crystal & symmetry & functional & remark & result \\
\hline
Na$_{2}$InAcI$_{6}$ & R3, #146 & r²SCAN+rVV10 & - & conventional cell volume (hexagonal axes) 1277 Å³; number of formula units Z 3 \\
bismuth scandium oxide & P4mm, #99 & rev-vdW-DF2 & - & conventional cell volume 72.47 Å³; number of formula units Z 1 \\
CaNiO$_{2}$ & R$\bar{3}$m, #166 & r²SCAN+U & - & conventional cell volume (hexagonal axes) 133.6 Å³; number of formula units Z 3; volume per atom 11.13 Å³ \\
MgNiIn & I4mm, #107 & PBEsol & - & conventional cell volume (Z = 2) 98.61 Å³ \\
LiAg5Sn2 & Pm & PBEsol & - & conventional cell volume 141.4 Å³; number of formula units Z 1 \\
Mg$_{4}$Te$_{3}$O & P$\bar{4}$3m, #215 & r²SCAN0 & - & conventional cell volume 206.9 Å³; number of formula units Z 1 \\
silver pyrovanadate & Pbca, #61 & HSE06 & it relaxed far from the starting structure & conventional cell volume (Z = 16) 3307 Å³ \\
SiSn & Cm, #8 & PET-OMat-S (machine-learned potential) & - & conventional cell volume 729.8 Å³; number of formula units Z 12 \\
C15 ScNi$_{2}$ & - & AM05 & - & conventional cell volume 316.4 Å³; number of atoms in the cell 24 \\
Au$_{5}$Ag & P2/m, #10 & PBEsol & - & conventional cell volume 101.6 Å³; number of formula units Z 1 \\
Sr2ZnS2F2 & P-4m2 & PBEsol & - & conventional cell volume 129.9 Å³; number of formula units Z 1 \\
HgCdSe2 & R3m & Stillinger-Weber (force field) & - & conventional cell volume (hexagonal axes) 670.0 Å³; number of atoms in the cell 24 \\